Within SCAN+rVV10, SnMoS2Se2 (P-6m2) (remark: doubtful: the gap is so narrow that the bands may be crossed or inverted) is found to have a calculated minimum direct energy gap of 1.193 eV.

monoclinic BaGe$_3$Te$_4$ (Pm) (+0.75% equibiaxial strain in (100)) was studied in HSE06, where its calculated minimum direct energy gap equals 0.892 eV.

monoclinic SnNiSe$_3$ (C2/m) was studied in HSE06, where its calculated minimum direct energy gap equals 1.480 eV.

Within HSE12s+SOC, orthorhombic Al2InGaN4 (Amm2) is found to have a calculated minimum direct energy gap of 3.171 eV.